Within r²SCAN, PdAu<sub>8</sub>Sn<sub>2</sub> (Immm) is found to have an unscreened Drude plasma energy of 5.67 eV, a minimum Drude plasma frequency over polarization directions of 5.01 eV, a localized surface plasmon resonance quality factor −ε<sub>1</sub>/ε<sub>2</sub> at 633 nm of 0.82, a solar absorptance of an opaque sample of 26 %, a visible light transmission (VLT) through a 10 nm film of 28 % and a hyperbolic window width of 0.00 eV.
Within r²SCAN, BaAgCuSiSe<sub>4</sub> (I-4) is found to have a calculated band-gap energy of 0.91 eV.
Within r²SCAN, Y2CuGe4 (Amm2) is found to have a ħω_p of 4.01 eV, a root mean square (RMS) electron velocity on the Fermi surface of 6.69 ×10⁵ m/s, an electrical resistivity times electron MFP of 22.7 ×10⁻¹⁶ Ω m², a min. plasma freq. of 2.33 eV, a largest intraband plasma frequency of 4.82 eV and a figure of merit ρλ along the optimal transport axis of 16.6 ×10⁻¹⁶ Ω m².
K<sub>4</sub>AmNb<sub>5</sub>O<sub>15</sub> (C2/m) was studied in r²SCAN, where its total magnetic moment per atom equals 0.27 μB per atom.
Within r²SCAN, ZrPd<sub>6</sub>Zn (P4/mmm) is found to have an optical reflectivity R at 450 nm of 56 %, an optical reflectivity R at 550 nm of 62 %, an optical reflectivity R at 633 nm of 59 % and an optical reflectivity R at 650 nm of 58 %.
Within r²SCAN, SrAu<sub>4</sub>As<sub>2</sub> (P4<sub>2</sub>/mnm) is found to have a density of states at the Fermi level with spin-orbit coupling of 0.30 per eV per atom.
C<sub>13</sub>H<sub>13</sub>N<sub>3</sub>O<sub>2</sub>S (P-1) was studied in r²SCAN+rVV10, where its hole effective mass at 9° from the c axis equals 6.7 m_0, its hole mass 16° off [11−1] equals 17 m_0 and its hole effective mass at 18° from the normal to the bc plane equals 30 m_0.
Within PET-OMat-S (machine-learned potential), YAl2B2N5 (Imm2) is found to have a min. optical phonon freq. at Γ (imag. as negative) of -74.76 1/cm.